Computed values

DFT (r2SCAN) run on cubic YAg₂Al in Fm3̄m finished: cell volume (16 atoms) = 314.4 Å³
DFT (PBEsol) run on orthorhombic Hf₃NbTc₂Ge₃ in Amm2 finished: conventional cell volume = 299.3 Å³, number of atoms in the cell = 18